Simulation summary

r2SCAN+rVV10 run on C₁₂H₁₅ClN₂O₅ [P1̄] finished: E_hull = 182 meV per atom, atomisation energy per atom = 4.78 eV atom⁻¹, density = 1.55 g/cc
DFT (r2SCAN) run on AgMgAsO4 [I-4] finished: E_hull = 55 meV per atom, atomisation energy per atom = 4.31 eV atom⁻¹, density = 4.16 g/cc
r2SCAN+rVV10 run on C₆H₁₀ [P1̄] finished: E_hull = 98 meV per atom, atomisation energy per atom = 4.45 eV atom⁻¹, density = 1.14 g/cc
r2SCAN+rVV10 run on CeSnOSe₂ [P4/nmm] finished: E_hull = 0.0 meV per atom, atomisation energy per atom = 5.15 eV atom⁻¹, density = 6.40 g/cc, formation energy with SOC = -1.943 eV atom⁻¹
r2SCAN+rVV10 run on Sr₅Sn₂As₆ [Pbam] finished: E_hull = 0.0 meV per atom, atomisation energy per atom = 3.79 eV atom⁻¹, density = 5.00 g/cc, formation energy with SOC = -1.099 eV atom⁻¹
r2SCAN+rVV10 run on Pb₃CrO₆ [Cmc2₁] finished: E_hull = 23 meV per atom, atomisation energy per atom = 4.61 eV atom⁻¹, density = 7.57 g/cc, formation energy with SOC = -1.506 eV atom⁻¹
r2SCAN+rVV10 run on C12H23BrO3 [P-1] finished: E_hull = 125 meV per atom, atomisation energy per atom = 4.29 eV atom⁻¹, density = 1.49 g/cc
r2SCAN+rVV10 run on K₃CeBi₃S₈ [R3̄m] finished: E_hull = 25 meV per atom, atomisation energy per atom = 3.78 eV atom⁻¹, density = 4.44 g/cc, formation energy with SOC = -1.083 eV atom⁻¹
r2SCAN+rVV10 run on Rb₅AgBi₂ [P6₃/mmc] finished: E_hull = 18 meV per atom, atomisation energy per atom = 1.97 eV atom⁻¹, density = 4.32 g/cc, formation energy with SOC = -0.416 eV atom⁻¹
DFT (r2SCAN) run on Li₃CuSe₂ [Ibam] finished: E_hull = 38 meV per atom, atomisation energy per atom = 3.35 eV atom⁻¹, density = 3.61 g/cc
r2SCAN+rVV10 run on C₇H₅BrN₂S [P1̄] finished: E_hull = 355 meV per atom, atomisation energy per atom = 4.89 eV atom⁻¹, density = 1.93 g/cc
DFT (r2SCAN) run on Nb4Co5Sb5 [I-4] finished: E_hull = 0.0 meV per atom, atomisation energy per atom = 4.80 eV atom⁻¹, density = 8.32 g/cc, formation energy with SOC = -0.364 eV atom⁻¹
DFT (r2SCAN) run on SrGa₂GeO₆ [C2/c] finished: E_hull = 84 meV per atom, atomisation energy per atom = 5.07 eV atom⁻¹, density = 4.64 g/cc
r2SCAN+rVV10 run on NaTlThCl₆ [P3̄1c] finished: E_hull = 58 meV per atom, atomisation energy per atom = 4.12 eV atom⁻¹, density = 3.87 g/cc, formation energy with SOC = -2.130 eV atom⁻¹
r2SCAN+rVV10 run on C₁₇H₁₀F₄N₂ [P1̄] finished: E_hull = 308 meV per atom, atomisation energy per atom = 5.34 eV atom⁻¹, density = 1.70 g/cc
DFT (r2SCAN) run on KH2PO4 [Cc] finished: E_hull = 6 meV per atom, atomisation energy per atom = 4.49 eV atom⁻¹, density = 2.32 g/cc [experiment: KH2PO4 (tetragonal, I-42d): density 2.338 g/cm³ (single crystal)]
r2SCAN+U run on CeVF6 [C2/m] finished: E_hull = 74 meV per atom, density = 3.49 g/cc
r2SCAN+U run on RbLiPuCl₆ [P3̄1c] finished: E_hull = 1 meV per atom, density = 3.17 g/cc
r2SCAN+rVV10 run on KPbAs [P6₃mc] finished: E_hull = 0.0 meV per atom, atomisation energy per atom = 2.82 eV atom⁻¹, density = 5.47 g/cc, formation energy with SOC = -0.445 eV atom⁻¹
DFT (r2SCAN) run on CuInHfTe₂S [Cmcm] finished: E_hull = 118 meV per atom, atomisation energy per atom = 4.10 eV atom⁻¹, density = 7.13 g/cc, formation energy with SOC = -0.734 eV atom⁻¹
DFT (r2SCAN) run on NaCa2PuO6 [P21/c] finished: E_hull = 0.0 meV per atom, atomisation energy per atom = 5.34 eV atom⁻¹, density = 5.42 g/cc, formation energy with SOC = -2.859 eV atom⁻¹
DFT (r2SCAN) run on Bi₃HfNbO₉ [P2₁] finished: E_hull = 2 meV per atom, atomisation energy per atom = 5.49 eV atom⁻¹, density = 8.73 g/cc, formation energy with SOC = -2.160 eV atom⁻¹
r2SCAN+rVV10 run on CsKAgBr₃ [P2₁/m] finished: E_hull = 39 meV per atom, atomisation energy per atom = 3.01 eV atom⁻¹, density = 3.91 g/cc
r2SCAN+rVV10 run on NaTl₂PaS₄ [P2/m] finished: E_hull = 0.0 meV per atom, atomisation energy per atom = 4.39 eV atom⁻¹, density = 6.34 g/cc, formation energy with SOC = -1.231 eV atom⁻¹